Calculations on LiCr(PO4)(OH) [P-1, #2] with r2SCAN+U yield a ΔE_hull of 0.0 meV atom⁻¹ and a theoretical density of 3.33 g cm⁻³. With DFT-r2SCAN, we obtain for RhSi2O(PO4)3 [P321, #150] a maximum phonon wavenumber of 1289 cm⁻¹, a frequency of the uppermost LO branch as q → 0 of 1289 cm⁻¹, an average phonon wavenumber of 555 cm⁻¹, a Debye temperature θ_D from the average phonon frequency of 1064 K, a largest gap in the phonon spectrum of 174 cm⁻¹ and a zero-point vibrational energy of 103.1 meV atom⁻¹.